With HISS, we obtain for CrTa₄NbGe₆ (P2/m) a volume of the conventional unit cell (12 atoms) of 210.9 Å³.
Calculations on CuPtF6 (P-1) with r2SCAN meta-GGA yield a cell volume V (16 atoms) of 193.9 Å³.
With MACE-MPA-0 (machine-learned potential), we obtain for Mg₂ZnSnO₄ (C2/m) a unit-cell volume of 190.2 Å³, a number of formula units Z of 2 and a volume per atom of 11.89 Å³.
Calculations on Rb₂MnF₅ (P4/mmm) with HSE06 hybrid DFT (remark: not the ground state) yield a volume of the conventional unit cell (Z = 1) of 156.7 Å³ and a volume per atom of 19.59 Å³.
Calculations on Sr2TiAlO6 (Fm-3m) with DFT (PBEsol) yield a cell volume (Z = 4) of 454.0 Å³.
With r2SCAN meta-GGA, we obtain for BaPdSe (Cmcm) a unit cell volume of 334.4 Å³ and a number of formula units Z of 4.
With HSE06 hybrid DFT, we obtain for BaPdSi₃ (I4mm) a conventional cell volume (Z = 2) of 196.6 Å³ and a volume per atom of 19.66 Å³.
Calculations on SrScO (Cmcm) with r2SCAN meta-GGA yield a volume of the unit cell (Z = 52) of 4148 Å³.
With r2SCAN+rVV10, we obtain for Cd₂BeTe₃ (Pna2₁) a conventional cell volume of 717.1 Å³ and a number of formula units Z of 4.
With HSE12s, we obtain for TaMo₃ (Immm) a conventional cell volume (Z = 2) of 126.9 Å³ and a volume per atom of 15.87 Å³.
Calculations on Ti4GaB2S (P-6m2) with r2SCAN meta-GGA yield a volume of the conventional unit cell of 112.1 Å³ and a number of atoms in the cell of 8.
Calculations on RuRhIn₂ (Fm-3m) with r2SCAN+rVV10 yield a unit cell volume of 259.2 Å³ and a number of atoms in the cell of 16.
Calculations on As₃GaN₄ (P-4m2) with r2SCAN meta-GGA yield a unit cell volume of 110.9 Å³, a number of formula units Z of 1 and a volume per atom of 13.86 Å³.
With DFT-LDA, we obtain for TiZr₂S₆ (C2/m) a unit cell volume (Z = 2) of 356.5 Å³.
Calculations on Cs11NaMg2Ge16 (P21) with r2SCAN meta-GGA yield a unit-cell volume of 2504 Å³ and a number of formula units Z of 2.
With r2SCAN meta-GGA, we obtain for AgMg2GaTe4 (I-42m) a cell volume of 515.5 Å³ and a number of atoms in the cell of 16.
Calculations on Zn₃HgS₃Se (Pm) with DFT (PBEsol) yield a unit cell volume of 171.4 Å³ and a number of formula units Z of 1.
Calculations on ordered Hg₀.₂Cd₀.₈S (R3m) with DFT (PBEsol) yield a unit-cell volume (hexagonal axes) of 748.7 Å³ and a number of atoms in the cell of 30.
With r2SCAN+rVV10, we obtain for KLi₂LaBr₆ (R3) a unit cell volume (hexagonal axes, 30 atoms) of 882.0 Å³.
Calculations on LiNbOsGe (F-43m) with HSE03 yield a volume of the conventional unit cell (Z = 4) of 226.7 Å³ and a volume per atom of 14.17 Å³.
Calculations on Sr₂Ca₅Sn₃N₂ (Cmmm) with r2SCAN meta-GGA yield a conventional cell volume of 613.7 Å³, a number of formula units Z of 2 and a volume per atom of 25.57 Å³.
With PET-MAD-S 1.6 (machine-learned potential), we obtain for Ta₃VC₄ (Pm-3m) a unit cell volume of 85.28 Å³ and a number of formula units Z of 1.
Calculations on Sc₁₀Bi₅Sb₃Te₂ (Amm2) with MACE-MPA-0 (machine-learned potential) yield a conventional cell volume of 1059 Å³, a number of atoms in the cell of 40 and a volume per atom of 26.48 Å³.
Calculations on InAlTe₃ (Cc) with r2SCAN meta-GGA yield a conventional cell volume (Z = 4) of 701.2 Å³ and a volume per atom of 35.06 Å³.